First-principles data

r2SCAN+rVV10 with HSE06 band edges gives a Tl_i center in rhombohedral LuTlTe2 in #166 a transition level above valence band (+1/0) of 0.77 eV and a transition level below conduction band (+1/0) of 0.19 eV.
r2SCAN with HSE06 band edges predicts that a Zr_Tb center in hexagonal CuTb3SiSe7 in #173 (remark: 4f levels left out) has a transition level above valence band (+1/0) of 1.63 eV and a transition level below conduction band (+1/0) of 0.73 eV.
r2SCAN with HSE06 band edges gives interstitial H in LiBeP in P4/nmm (remark: further charges may be stable) a transition level above valence band (+1/-1) of 0.97 eV and a transition level below conduction band (+1/-1) of 0.80 eV.
hybrid DFT (HSE06) predicts that a Bi_i center in monoclinic BiSr4I5 in #12 has a transition level above valence band (+2/+1) of 0.48 eV, a transition level below conduction band (+2/+1) of 1.51 eV, a transition level above valence band (+1/-1) of 0.69 eV, a transition level below conduction band (+1/-1) of 1.29 eV, a transition level above valence band (-1/-3) of 1.84 eV and a transition level below conduction band (-1/-3) of 0.15 eV.
r2SCAN+rVV10 with HSE06 band edges predicts that a V_Se center in monoclinic GeSeS in #14 has a transition level above valence band (+2/0) of 0.52 eV, a transition level below conduction band (+2/0) of 2.09 eV, a transition level above valence band (0/-1) of 1.90 eV, a transition level below conduction band (0/-1) of 0.71 eV, a transition level above valence band (-1/-2) of 2.06 eV and a transition level below conduction band (-1/-2) of 0.55 eV.
DFT (r2SCAN) predicts that the (Sb_Sn–V_Sn) defect complex in rutile tin dioxide in #136 (remark: Sb_Sn–v_Sn can rearrange into a lower defect) has a transition level above valence band (-2/-3) of 1.36 eV.
hybrid DFT (HSE06) predicts that a Pr_Hg center in metacinnabar (mercury sulfide) (remark: 4f levels left out) has a transition level above valence band (+1/0) of 0.39 eV and a transition level below conduction band (+1/0) of 0.00 eV.
hybrid DFT (HSE06) predicts that Al on Si's site in Ag10Si3S11 in P-1 (site 2i at 0.19 0.18 0.06) has a transition level above valence band (0/-1) of 0.16 eV and a transition level below conduction band (0/-1) of 1.85 eV.
DD-RSH-CAM gives a Li_In center in rhombohedral indium gallium zinc oxide in #160 a transition level above valence band (+2/+1) of 1.64 eV, a transition level below conduction band (+2/+1) of 2.83 eV, a transition level above valence band (-1/-2) of 2.57 eV and a transition level below conduction band (-1/-2) of 1.90 eV.
r2SCAN with HSE06 band edges predicts that a Li_Mg center in trigonal CdMg2O3 in #164 (remark: further charges may be stable) has a transition level above valence band (0/-1) of 1.02 eV and a transition level below conduction band (0/-1) of 2.63 eV.
hybrid DFT (HSE06) gives a V_Be center in orthorhombic SnBeAsP in #24 a transition level above valence band (+2/+1) of 0.30 eV, a transition level below conduction band (+2/+1) of 1.08 eV, a transition level above valence band (-1/-2) of 0.60 eV and a transition level below conduction band (-1/-2) of 0.78 eV.
r2SCAN+rVV10 with HSE06 band edges predicts that interstitial H in Sr5Al2Sb6 in Pnma (remark: further charges may be stable) has a transition level above valence band (+1/-1) of 0.37 eV and a transition level below conduction band (+1/-1) of 0.92 eV.